DFT results

formula  space group  case  method  remark  result
C6H4Cl3CsN2O3  P21/m, no. 11  -  r2SCAN+rVV10  has imaginary modes; without LO-TO splitting  highest zone-center phonon frequency 3638 cm-1
NdYCu2O4  P-3m1, no. 164  -  DFT-r2SCAN  -  mean Bader charge (Nd) 2.18 e; mean Bader charge (Y) 2.25 e; mean Bader charge (Cu) 0.53 e; mean Bader charge (O) -1.37 e
AgBi3O4Cl2  Amm2  -  DFT-HSE06  -  calculated band gap 3.11 eV
SnSb2O6  P-31m, no. 162  -  DFT-r2SCAN  -  electron Frohlich coupling 2.27; electron polaron binding 94 meV; electron polaron mass 0.59 m_e; hole Frohlich coupling 2.95; hole polaron binding 123 meV; hole polaron mass 1.2 m_e
PbCuAsO4  P-1  at 300 K  DFT-r2SCAN  -  frequency below which heat is carried (50%) 31 cm-1; frequency below which heat is carried (90%) 163 cm-1
C6H4CuN6O4  C2/m, no. 12  -  DFT-HSE06  -  electronic permittivity 2.83; refractive index 1.68; birefringence 0.155; reflectance below the gap 0.065; electronic polarisability 22.2 Å³ per formula unit
LaYPtAg  F-43m, no. 216  -  DFT-r2SCAN  -  shear modulus 15.9 GPa; Young's modulus 44.8 GPa; Poisson ratio 0.41; density 9.14 g/cm³; hydrostatic bulk modulus 82.1 GPa; universal anisotropy index 1.1
single-layer InSe contacted by WSi2(110)  -  -  r2SCAN+rVV10  the sheet didn't stay whole  unrelaxed work of separation 1.107 J/m²; spacing 2.608 Å; work function of the contact 4.247 eV